Computed values

crystal, functional, remark, harmonic heat capacity (500 K) [J/(g K)], harmonic heat capacity (600 K) [J/(g K)]
amorphous Ge35Te35Se30, r2SCAN+rVV10, a learned potential made the glass, 0.262, 0.263
amorphous Hf83Ti9Zr8 oxide, r2SCAN+rVV10, a learned potential made the glass, 0.348, 0.360